Formula	measured	Functional	Remark	Result
SrO(100) deposited on polar orthorhombic ZrO2(100)	-	r²SCAN+rVV10 with HSE06 band edges	-	ΔEv (film relative to the substrate) 0.854 eV; ΔEc (film relative to the substrate) 0.128 eV
HfSe3(001) deposited on GdAlO3(001)	-	r²SCAN+rVV10 with HSE06 band edges	4f levels left out	ΔEv (film relative to the substrate) 1.51 eV; ΔEc (film relative to the substrate) -4.50 eV
As2Se3(010) deposited on ferroelectric orthorhombic HfO2(110)	-	r²SCAN+rVV10 with HSE06 band edges	-	ΔEv (film relative to the substrate) 1.20 eV; ΔEc (film relative to the substrate) -2.87 eV
Cu2SiSe3(010) deposited on Na3PaF8(110)	-	r²SCAN+rVV10 with HSE06 band edges	-	ΔEv (film relative to the substrate) 5.07 eV; ΔEc (film relative to the substrate) 0.178 eV
KInTe2(110) deposited on Cs2PtCl6(111)	-	r²SCAN+rVV10 with HSE06 band edges	-	ΔEv (film relative to the substrate) 2.56 eV; ΔEc (film relative to the substrate) 1.02 eV
Pnma LaRhO3(110) on I41/amd SrCu2O2(100)	-	r²SCAN+rVV10 with HSE06 band edges	-	ΔEv (film relative to the substrate) -0.02 eV; ΔEc (film relative to the substrate) -0.97 eV
MgSiN2(010) deposited on Si3Ge(112) [diamond structure (110)]	-	r²SCAN+rVV10 with HSE06 band edges	-	ΔEv (film relative to the substrate) -2.69 eV; ΔEc (film relative to the substrate) 2.08 eV
AgAlSe2(110) deposited on CdGeAs2(110)	-	r²SCAN+rVV10	not checked against measurements	ΔEv (film relative to the substrate) -0.85 eV; ΔEc (film relative to the substrate) 0.80 eV
Ca3Ti2O7(100) deposited on BeTe(100)	-	r²SCAN+rVV10 with HSE06 band edges	-	ΔEv (film relative to the substrate) -3.22 eV; ΔEc (film relative to the substrate) -1.58 eV
YOF(0001) deposited on HgF2(111)	-	r²SCAN+rVV10 with HSE06 band edges	-	ΔEv (film relative to the substrate) 1.44 eV; ΔEc (film relative to the substrate) 5.62 eV
Cu3TaSe4(110) deposited on BiFeO3(11-20)	-	r²SCAN+rVV10 with HSE06 band edges	-	ΔEv (film relative to the substrate) 1.44 eV; ΔEc (film relative to the substrate) 0.45 eV
AlNbO4(110) deposited on CuGaS2(110)	-	r²SCAN+rVV10 with HSE06 band edges	-	ΔEv (film relative to the substrate) -2.94 eV; ΔEc (film relative to the substrate) -0.00932 eV
Mg2NF(001) deposited on SrHCl(001)	-	r²SCAN+rVV10 with HSE06 band edges	-	ΔEv (film relative to the substrate) 1.40 eV; ΔEc (film relative to the substrate) 0.03 eV
InAs(100) deposited on GaSb(100), lattice match 2	the interface of GaSb with InAs: valence band offset = 0.51 eV (in size)	r²SCAN+rVV10 with dielectric-dependent hybrid r²SCAN band edges	-	ΔEv (film relative to the substrate) -0.57 eV
ScPO4(100) deposited on NaHoS2(0001)	-	r²SCAN+rVV10 with HSE06 band edges	4f levels left out	ΔEv (film relative to the substrate) -4.82 eV; ΔEc (film relative to the substrate) -1.22 eV
BeTe(110) deposited on CuGaSe2(110)	-	r²SCAN+rVV10 with dielectric-dependent hybrid r²SCAN band edges	-	ΔEv (film relative to the substrate) -0.01 eV